Computed values

## ThOCl$_{2}$ [R3m]
r²SCAN+rVV10 results
D$_{calc}$: 5.83 g/cc
E$_{coh}$ per atom: 6.16 eV atom⁻¹

## RbCuTe [P6$_{3}$/mmc]
DFT (PBE) results
D$_{calc}$: 4.79 g/cc
E$_{coh}$ per atom: 2.81 eV atom⁻¹

## MnGeO$_{4}$ [I4$_{1}$md]
DFT (PBEsol) results
D$_{calc}$: 5.72 g/cc

## Li$_{2}$Ca$_{2}$(CO$_{3}$)$_{3}$ [R32]
r2SCAN meta-GGA results
D$_{calc}$: 2.43 g/cc
decomposition energy (negative if stable): 36 meV per atom
E$_{coh}$ per atom: 5.73 eV atom⁻¹

## Ta$_{4}$Fe$_{7}$Si$_{6}$ [Im$\bar{3}$m]
DFT (PBE) results
D$_{calc}$: 9.83 g/cc
decomposition energy (negative if stable): 58 meV per atom
E$_{coh}$ per atom: 6.05 eV atom⁻¹
N(E$_{F}$): 0.54 per eV per atom

## Na2Ta6B3S6 [P-31m]
r2SCAN meta-GGA results
D$_{calc}$: 7.93 g/cc
decomposition energy (negative if stable): 39 meV per atom
E$_{coh}$ per atom: 6.23 eV atom⁻¹
N(E$_{F}$): 0.18 per eV per atom

## In$_{2}$Mn$_{2}$N$_{3}$Cl$_{3}$ [P$\bar{6}$m2]
DFT (PBE) results
D$_{calc}$: 4.749 g/cc
mean nearest-neighbor separation: 2.239 Å
cell length a: 3.623 Å
unit cell dimension c: 15.01 Å
mean In-site bond distance (CN = 3): 2.247 Å

## Ba$_{3}$InS$_{4}$Cl [I4/mcm]
r²SCAN+rVV10 results
D$_{calc}$: 4.57 g/cc
decomposition energy (negative if stable): -22 meV per atom
E$_{coh}$ per atom: 4.69 eV atom⁻¹

## Na$_{2}$PtSe$_{2}$ [C2/m]
r²SCAN+rVV10 results
D$_{calc}$: 5.87 g/cc
decomposition energy (negative if stable): -25 meV per atom
E$_{coh}$ per atom: 3.70 eV atom⁻¹

## Ba$_{2}$Hf$_{2}$N$_{3}$Cl$_{3}$ [P$\bar{4}$m2]
DFT (PBE) results
D$_{calc}$: 6.058 g/cc
mean nearest-neighbor separation: 2.462 Å
cell length a: 4.374 Å
unit cell dimension c: 11.18 Å
mean Cl-site bond distance (CN = 2): 2.700 Å

## La$_{6}$OsBi$_{2}$ [P$\bar{6}$2m]
r²SCAN+rVV10 results
D$_{calc}$: 8.32 g/cc
decomposition energy (negative if stable): 55 meV per atom
E$_{coh}$ per atom: 4.99 eV atom⁻¹
N(E$_{F}$): 0.78 per eV per atom

## KEuCo$_{2}$O$_{6}$ [P4/mmm]
r2SCAN meta-GGA results
D$_{calc}$: 6.31 g/cc
E$_{coh}$ per atom: 4.63 eV atom⁻¹
N(E$_{F}$): 0.48 per eV per atom

## Ba$_{2}$P$_{7}$Br [P2$_{1}$/m]
r²SCAN+rVV10 results
D$_{calc}$: 3.70 g/cc
decomposition energy (negative if stable): -28 meV per atom
E$_{coh}$ per atom: 4.02 eV atom⁻¹

## Y2Pt3Ge5 [Ibam]
r2SCAN meta-GGA results
D$_{calc}$: 10.03 g/cc
decomposition energy (negative if stable): 34 meV per atom
E$_{coh}$ per atom: 5.28 eV atom⁻¹
N(E$_{F}$): 0.28 per eV per atom

## LiAgAu$_{2}$ [P4/mmm]
DFT (PBEsol) results
D$_{calc}$: 13.34 g/cc
N(E$_{F}$): 0.24 per eV per atom

## VB3 [P6/mmm]
r2SCAN meta-GGA results
D$_{calc}$: 4.09 g/cc
decomposition energy (negative if stable): 167 meV per atom
E$_{coh}$ per atom: 6.22 eV atom⁻¹
N(E$_{F}$): 0.32 per eV per atom

## RbAlGe$_{2}$O$_{6}$ [C2/m]
r²SCAN+rVV10 results
D$_{calc}$: 4.16 g/cc
decomposition energy (negative if stable): 40 meV per atom
E$_{coh}$ per atom: 5.26 eV atom⁻¹

## Tl$_{6}$MgO$_{4}$ [R3]
r²SCAN+rVV10 results
D$_{calc}$: 9.47 g/cc
decomposition energy (negative if stable): 113 meV per atom
E$_{coh}$ per atom: 3.48 eV atom⁻¹

## KSn$_{2}$Br$_{5}$ [I4/mcm]
r²SCAN+rVV10 results
D$_{calc}$: 4.56 g/cc
decomposition energy (negative if stable): -15 meV per atom
E$_{coh}$ per atom: 3.05 eV atom⁻¹

## LuTiNbO6 [R3]
r2SCAN meta-GGA results
D$_{calc}$: 5.77 g/cc
decomposition energy (negative if stable): 64 meV per atom
E$_{coh}$ per atom: 6.94 eV atom⁻¹

## perovskite rubidium manganese fluoride [Pm$\bar{3}$m]
r2SCAN meta-GGA results
D$_{calc}$: 4.32 g/cc
decomposition energy (negative if stable): -27 meV per atom
E$_{coh}$ per atom: 4.33 eV atom⁻¹
experiment: density 4.3 g/cm³ (298 K, X-ray density)

## Ca$_{3}$In [Fm$\bar{3}$m]
r2SCAN meta-GGA results
D$_{calc}$: 3.01 g/cc
decomposition energy (negative if stable): 112 meV per atom
E$_{coh}$ per atom: 2.44 eV atom⁻¹
N(E$_{F}$): 0.78 per eV per atom

## Rb$_{2}$LiAlF$_{6}$ [P4/mmm]
r2SCAN meta-GGA results
D$_{calc}$: 3.97 g/cc
decomposition energy (negative if stable): 31 meV per atom
E$_{coh}$ per atom: 4.63 eV atom⁻¹

## AgCuO2 [C2/m]
r²SCAN+rVV10 results
D$_{calc}$: 7.28 g/cc
decomposition energy (negative if stable): 32 meV per atom
E$_{coh}$ per atom: 3.77 eV atom⁻¹
N(E$_{F}$): 0.15 per eV per atom

## ZnMnO$_{3}$ [R3c]
r²SCAN+U results
D$_{calc}$: 5.87 g/cc
decomposition energy (negative if stable): 84 meV per atom

## TaTe2 [P-3m1]
r²SCAN+D4 results
D$_{calc}$: 8.65 g/cc
decomposition energy (negative if stable): 36 meV per atom
N(E$_{F}$): 0.62 per eV per atom
experiment: TaTe2 (phase not stated): density 9.4 g/cm³ (monoclinic)

## NaSbO2 [Pca21]
DFT (PBE) results
D$_{calc}$: 3.52 g/cc
decomposition energy (negative if stable): -15 meV per atom
E$_{coh}$ per atom: 3.99 eV atom⁻¹

## Lu$_{2}$PtSi [Amm2]
r2SCAN meta-GGA results
D$_{calc}$: 11.49 g/cc
decomposition energy (negative if stable): 2 meV per atom
E$_{coh}$ per atom: 5.86 eV atom⁻¹
N(E$_{F}$): 0.57 per eV per atom

## BiF$_{3}$ (bismuth trifluoride) [R$\bar{3}$c]
r²SCAN+rVV10 results
D$_{calc}$: 6.22 g/cc
decomposition energy (negative if stable): 157 meV per atom
E$_{coh}$ per atom: 3.79 eV atom⁻¹
experiment: BiF3 (phase not stated): density 8.25 g/cm³ (293 K), cohesive energy 3.47 eV per atom (heats of formation)

## zinc-blende manganese selenide
r2SCAN meta-GGA results
D$_{calc}$: 4.46 g/cc
E$_{coh}$ per atom: 3.82 eV atom⁻¹
experiment: MnSe (Fm-3m): density 5.45 g/cm³, cohesive energy 680 kJ/mol (heats of formation)

## SnSiS$_{3}$ [Pnma]
r²SCAN+rVV10 results
D$_{calc}$: 3.32 g/cc
decomposition energy (negative if stable): 47 meV per atom
E$_{coh}$ per atom: 4.12 eV atom⁻¹

## UNi2Si2 [I4/mmm]
DFT (PBE) results
D$_{calc}$: 9.18 g/cc
decomposition energy (negative if stable): -73 meV per atom
E$_{coh}$ per atom: 5.59 eV atom⁻¹
N(E$_{F}$): 1.10 per eV per atom